Simulation summary

When MnGa2S4 (Pm) is calculated with DFT-r2SCAN, the nearest neighbours (Ga–S) is 2.19 Å and the nearest neighbours (Mn–S) is 2.39 Å.

When rhombohedral Bi3AsSe6 (R3m) is calculated with HISS, the calculated smallest direct gap is 0.678 eV.

We ran DFT-r2SCAN on tetragonal Sn2Hf2Sc (P4/mbm) and found that its field gradient Vzz (Sc) is 0.17 ×10²¹ V/m², its field gradient's asymmetry (Sc) is 0.00, its quadrupole coupling size (Sc) is 0.923 MHz, its highest NQR line (Sc) is 0.198 MHz, its field gradient Vzz (Hf) is 6.78 ×10²¹ V/m² and its field gradient's asymmetry (Hf) is 0.06.

We ran r2SCAN shifted to the HSE06 gap on orthorhombic Gd2GeB2O8 (Pbcn) and found that its refractive index at 589 nm (along a) is 1.87, its refractive index at 589 nm (along b) is 1.84 and its refractive index at 589 nm (along c) is 1.83.

We ran r2SCAN+rVV10 on hexagonal BeO(0001)A on top of ilmenite-type CaSnO3(0001) and found that its work of separation is 2.65 J/m², its shortest distance across is 1.82 Å and its interface dipole is 4.05 eV.

When orthorhombic Pt2Pd5Mn (Pbam) is calculated with DFT-r2SCAN, the largest spin moment within a sphere is 4.14 μB and the best other order less best altermagnet is -5.6 meV per magnetic atom.

We ran DFT-r2SCAN on tetragonal Au4PdMg5 (P4/mmm) and found that its interband ε2 (0.5 eV) is 55, its interband ε2 (0.75 eV) is 27, its interband ε2 (1 eV) is 25, its interband ε2 (1.25 eV) is 34, its interband ε2 (1.5 eV) is 22 and its interband ε2 (2 eV) is 9.3.

When trigonal ZnY3Mg2 (P-3m1) is calculated with SevenNet-l3i5 (machine-learned potential), the volume is 25.7 Å³/atom.